Computed values

formula & space group & case & theory & remark & maximum zone-center phonon frequency (no LO-TO splitting) [cm^-1] \\
\hline
Sr2ZnSb2 & Cmc2_1 & - & r2SCAN+rVV10 & without LO-TO splitting & 166 \\
ZrSiGe2 & Pmm2 & - & PBEsol & without LO-TO splitting & 366 \\
CsRbK2Au2Sb2 & Pm & - & r²SCAN & without LO-TO splitting & 175 \\
AlB2-type ZrB2 & P6/mmm & +4.5% shear strain between [11-20] and [1-100] & HSE12+SOC & without LO-TO splitting & 873 \\
BaLu2Se4 & Fd-3m & - & PBEsol & without LO-TO splitting & 195 \\
Zr2AuCu & Cmmm & - & PBEsol & without LO-TO splitting & 227 \\
GdMoO4Br & P-1 & - & r²SCAN & without LO-TO splitting & 957 \\
Sn2C & Fm-3m & - & HSE06 & without LO-TO splitting & 122 \\
LiSrP & P-6m2 & +1.2% biaxial strain in the (11-20) plane & r²SCAN & without LO-TO splitting & 424 \\
Nb5W3 & P4/mmm & - & PET-OMAD-S (machine-learned potential) & without LO-TO splitting & 235 \\
Sc4Ga2N & I4/mmm & - & PET-MAD-S 1.6 (machine-learned potential) & without LO-TO splitting & 521 \\
Ca2MgGe2O7 & P-42_1m & - & r²SCAN & has imaginary modes; without LO-TO splitting & 867 \\
La3CuGe3 & Imm2 & -2% biaxial strain in the (001) plane & MACE-MPA-0 (machine-learned potential) & without LO-TO splitting & 213 \\
AgCuZnTiSe4 & I-4 & - & r²SCAN & without LO-TO splitting & 314 \\
Cd2HgZn2S5 & R3m & - & Stillinger-Weber (force field) & without LO-TO splitting & 446 \\
RbKO & P4_2/mmc & - & PET-OMAD-S+D3(BJ) (machine-learned potential) & without LO-TO splitting & 290 \\
WAl2Cu & P4/mmm & - & EAM (force field) & doubtful: it relaxed to a cell whose proportions differ from the given one's by over 8%; without LO-TO splitting & 272 \\
Ba2MnPdO6 & R-3m & - & r2SCAN+U & has imaginary modes; without LO-TO splitting & 686 \\
Pb2B2O5 & P1 & - & r²SCAN & without LO-TO splitting & 1336 \\
Rh2Si & Pnma & - & r²SCAN & without LO-TO splitting & 368 \\
TaNiSi & F-43m & at 5 GPa & r²SCAN & without LO-TO splitting & 321 \\
Fe3GaAl2 & P4/mmm & - & MACE-MPA-0 (machine-learned potential) & without LO-TO splitting & 299 \\
Sc2V3O8 & P-1 & - & PBEsol+U & without LO-TO splitting & 698 \\
AgPbCl3 & Pm & - & PBEsol & without LO-TO splitting & 232 \\
HfSn2S6 & R-3 & at 2 GPa & optB88-vdW & without LO-TO splitting & 328 \\
RbBiCl3F & Cm & - & PBEsol & without LO-TO splitting & 272 \\
LaScIn2O6 & R-3 & - & r²SCAN & without LO-TO splitting & 591 \\
SrAgGaN & P4/nmm & - & PBEsol & without LO-TO splitting & 734 \\
SrZn5 & P6/mmm & on the lattice of SrPt5 & PBEsol & without LO-TO splitting & 192 \\
horváthite-(Y) (NaY(CO3)F2) & - & - & r²SCAN & without LO-TO splitting & 1561 \\
Pb5S3SeTe & R3m & - & SevenNet-l3i5 (machine-learned potential) & without LO-TO splitting & 216 \\
CoGaS & Pmn2_1 & on the lattice of IrGaS & r²SCAN & without LO-TO splitting & 360 \\